Simulation summary

Crystal  Space group  Functional  Result
TiNbAuAl  No. 47  r2SCAN  nearest-neighbour bond length d(Au–Al) 2.80 Å; nearest-neighbour bond length d(Ti–Nb) 2.80 Å
Tl2Ni(CN)4  No. 14  r2SCAN  nearest-neighbour bond length d(C–N) 1.16 Å; nearest-neighbour bond length d(Ni–C) 1.84 Å; nearest-neighbour bond length d(Tl–N) 2.80 Å
CsBiBeCl6  No. 143  r2SCAN+rVV10  nearest-neighbour bond length d(Be–Cl) 1.94 Å; nearest-neighbour bond length d(Bi–Cl) 2.49 Å; nearest-neighbour bond length d(Cs–Cl) 3.38 Å
Mg30CdZnO32  P4/mmm  r2SCAN  nearest-neighbour bond length d(Mg–O) 2.00 Å; nearest-neighbour bond length d(Zn–O) 2.00 Å; nearest-neighbour bond length d(Cd–O) 2.22 Å
Ta4SnC2P  No. 187  r2SCAN  nearest-neighbour bond length d(Ta–C) 2.18 Å; nearest-neighbour bond length d(Ta–P) 2.56 Å; nearest-neighbour bond length d(Ta–Sn) 2.97 Å
CaSn2S3  P-3m1  r2SCAN  nearest-neighbour bond length d(Ca–S) 2.86 Å; nearest-neighbour bond length d(Sn–S) 2.91 Å
Sc4SeS2  No. 166  r2SCAN  nearest-neighbour bond length d(Sc–S) 2.55 Å; nearest-neighbour bond length d(Sc–Se) 2.75 Å
Fe2Pt4Cu3  No. 12  r2SCAN  closest Cu–Cu contact distance 2.58 Å; nearest-neighbour bond length d(Fe–Cu) 2.59 Å; nearest-neighbour bond length d(Fe–Pt) 2.60 Å; nearest-neighbour bond length d(Pt–Cu) 2.60 Å
TiNi6Pd  No. 123  r2SCAN  closest Ni–Ni contact distance 2.51 Å; nearest-neighbour bond length d(Ti–Ni) 2.52 Å; nearest-neighbour bond length d(Ni–Pd) 2.54 Å
Ca2RhBi2  No. 12  r2SCAN+rVV10  nearest-neighbour bond length d(Rh–Bi) 2.68 Å; nearest-neighbour bond length d(Ca–Rh) 3.21 Å; nearest-neighbour bond length d(Ca–Bi) 3.24 Å
La2CoRhN  P4/mmm  r2SCAN  nearest-neighbour bond length d(Co–N) 1.83 Å; nearest-neighbour bond length d(La–N) 2.58 Å; nearest-neighbour bond length d(La–Rh) 3.16 Å
LaVSi3  No. 194  r2SCAN  closest Si–Si contact distance 2.43 Å; nearest-neighbour bond length d(V–Si) 2.55 Å; nearest-neighbour bond length d(La–Si) 3.07 Å
CaMgS2  No. 166  r2SCAN  nearest-neighbour bond length d(Mg–S) 2.65 Å; nearest-neighbour bond length d(Ca–S) 2.80 Å
RhPd4Au  No. 12  r2SCAN  closest Rh–Rh contact distance 2.70 Å; closest Pd–Pd contact distance 2.72 Å; nearest-neighbour bond length d(Pd–Au) 2.77 Å
Cs6UO6  No. 148  r2SCAN+rVV10  nearest-neighbour bond length d(U–O) 2.11 Å; nearest-neighbour bond length d(Cs–O) 2.83 Å
MnGe  P213  r2SCAN  nearest-neighbour bond length d(Mn–Ge) 2.47 Å